DFT results

MoSeTe [R3m] / rVV10 / unit cell volume (hexagonal axes): 214.7 Å³ / number of atoms in the cell: 9
orthorhombic Ag2V3TiZr6 [Cmcm, No. 63] / SevenNet-l3i5 (machine-learned potential) (remark: not the ground state) / unit cell volume: 920.6 Å³ / number of atoms in the cell: 48 / volume per atom: 19.18 Å³
orthorhombic VBiSr2O6 [Cmc2_1, No. 36] / DFT (r2SCAN) / volume of the conventional unit cell (40 atoms): 662.0 Å³
trigonal AgNaSiF6 [P312, No. 149] / DFT (r2SCAN) / conventional cell volume (9 atoms): 122.6 Å³
hexagonal Hg3AsS4Br [P6_3mc, No. 186] / B3LYP (remark: it relaxed far from the starting structure) / cell volume (18 atoms): 559.6 Å³
cubic CuNiRhSc [F-43m, No. 216] / mBEEF / conventional cell volume (16 atoms): 221.5 Å³
monoclinic WIr2TiRb2O12 [Cm, No. 8] / DFT (r2SCAN) / unit cell volume (Z = 2): 528.5 Å³
tetragonal titanium dioxide (TiO2) [I4_1/amd, No. 141] / PET-OMat-S (machine-learned potential) / cell volume V: 297.5 Å³ / number of formula units Z: 4 / volume per atom: 24.79 Å³
cubic AlCuIrNb [P-43m, No. 215] / PET-OMAD-S (machine-learned potential) / unit cell volume: 231.3 Å³ / number of atoms in the cell: 16
RbRhSe2 [R-3m] / PET-OMat-S (machine-learned potential) / cell volume (hexagonal axes, 12 atoms): 295.7 Å³
monoclinic HgPb2Sn2Se5 [Cm, No. 8] / DFT (r2SCAN) (remark: doubtful: the cells may differ in a second way, such as a distortion that only some of them made, so their differences needn't come from the stated change) / volume of the conventional unit cell (20 atoms): 557.2 Å³ / volume per atom: 27.86 Å³
tetragonal SnGa4Sb2Te [P-42m, No. 111] / HSE06+D3 / volume of the conventional unit cell: 225.4 Å³ / number of formula units Z: 1